DFT results

| Compound | Symmetry | Method | Remark | Result |
|---|---|---|---|---|
| amorphous Co72Hf15Al7Cr6 | - | DFT (r2SCAN) | a learned potential made the glass | density 9.70 g/cm³ |
| CaCu8Zn3 | P3m1 | DFT (r2SCAN) | - | absorption of a small sphere in water (400 to 700 nm) 20 μm²/μm³; absorption of a small sphere in water (700 to 1350 nm) 2.2 μm²/μm³ |
| amorphous Ti35Zr6Te59 oxide | - | r2SCAN+rVV10 | a learned potential made the glass | mean Born charge (O) -2.39 e; mean Born charge (Te) 4.47 e; mean Born charge (Ti) 5.24 e; mean Born charge (Zr) 5.53 e |
| BeTe(110) [F-43m] with a PtCoO2(01-12) [R-3m] overlayer | - | r2SCAN+rVV10 | - | shortest distance across 1.57 Å; interface dipole 0.513 eV |